Computed values

formula  space group  theory  result
Sr2Ca4Bi3F2  I4/mmm  r2SCAN+rVV10  Sr-4d N(EF) per eV per Sr atom 0.95; Ca-3d N(EF) per eV per Ca atom 0.68; Bi-6s N(EF) per eV per Bi atom 0.006; Bi-6p N(EF) per eV per Bi atom 0.044; F-2p N(EF) per eV per F atom 0.029
Ta5NbC4  C2/m  r2SCAN meta-GGA  Ta-5d N(EF) per eV per Ta atom 0.33; Nb-4d N(EF) per eV per Nb atom 0.35; C-2p N(EF) per eV per C atom 0.064
monoclinic Al3Mg3Sc2  Pm, No. 6  r2SCAN meta-GGA  Sc-3d N(EF) per eV per Sc atom 0.95; Al-3p N(EF) per eV per Al atom 0.39
BiSb2Te3  P-3m1  r2SCAN+rVV10  Bi-6s N(EF) per eV per Bi atom 0.00; Bi-6p N(EF) per eV per Bi atom 0.035; Sb-5s N(EF) per eV per Sb atom 0.002; Sb-5p N(EF) per eV per Sb atom 0.024; Te-5s N(EF) per eV per Te atom 0.004; Te-5p N(EF) per eV per Te atom 0.007
ZrPdPt2  P4/mmm  r2SCAN meta-GGA  Zr-4d N(EF) per eV per Zr atom 0.23; Pd-4d N(EF) per eV per Pd atom 0.056; Pt-5d N(EF) per eV per Pt atom 0.030
orthorhombic AuNa3Ge4  Pmmn, No. 59  r2SCAN meta-GGA  Au-5d N(EF) per eV per Au atom 0.010; Ge-4s N(EF) per eV per Ge atom 0.009; Ge-4p N(EF) per eV per Ge atom 0.077
monoclinic AgPt4Ba8  Cm, No. 8  r2SCAN meta-GGA  Ba-5d N(EF) per eV per Ba atom 0.42; Pt-5d N(EF) per eV per Pt atom 0.031; Ag-4d N(EF) per eV per Ag atom 0.009
orthorhombic CuOsZr3  Cmcm, No. 63  r2SCAN meta-GGA  Zr-4d N(EF) per eV per Zr atom 0.92; Os-5d N(EF) per eV per Os atom 0.28; Cu-3d N(EF) per eV per Cu atom 0.18
cubic Rh7Y4Ge6  Im-3m, No. 229  r2SCAN meta-GGA  Y-4d N(EF) per eV per Y atom 0.57; Rh-4d N(EF) per eV per Rh atom 0.47; Ge-4s N(EF) per eV per Ge atom 0.033; Ge-4p N(EF) per eV per Ge atom 0.35
orthorhombic ZnNiCa  Pnma, No. 62  r2SCAN meta-GGA  Ca-3d N(EF) per eV per Ca atom 0.32; Ni-3d N(EF) per eV per Ni atom 0.40; Zn-3d N(EF) per eV per Zn atom 0.007
orthorhombic Sn2IrLa5  Pbam, No. 55  r2SCAN meta-GGA  La-5d N(EF) per eV per La atom 0.98; La-4f N(EF) per eV per La atom 0.088; Ir-5d N(EF) per eV per Ir atom 0.14; Sn-5s N(EF) per eV per Sn atom 0.014; Sn-5p N(EF) per eV per Sn atom 0.29
monoclinic Zn2Ti2Sc  C2/m, No. 12  r2SCAN meta-GGA  Sc-3d N(EF) per eV per Sc atom 0.54; Ti-3d N(EF) per eV per Ti atom 0.69; Zn-3d N(EF) per eV per Zn atom 0.010
tetragonal Ir4Co5  I4/mmm, No. 139  r2SCAN meta-GGA  Co-3d N(EF) per eV per Co atom 0.96; Ir-5d N(EF) per eV per Ir atom 1.07
Sr2Ir3AgGa4  P-4m2  r2SCAN meta-GGA  Sr-4d N(EF) per eV per Sr atom 0.31; Ir-5d N(EF) per eV per Ir atom 0.49; Ag-4d N(EF) per eV per Ag atom 0.078; Ga-4s N(EF) per eV per Ga atom 0.057; Ga-4p N(EF) per eV per Ga atom 0.41
HfPtAu  P4/mmm  r2SCAN meta-GGA  Hf-5d N(EF) per eV per Hf atom 0.50; Pt-5d N(EF) per eV per Pt atom 0.14; Au-5d N(EF) per eV per Au atom 0.047
tetragonal MnCr3Ta4  P4/mmm, No. 123  r2SCAN meta-GGA  Ta-5d N(EF) per eV per Ta atom 0.34; Cr-3d N(EF) per eV per Cr atom 0.86; Mn-3d N(EF) per eV per Mn atom 0.45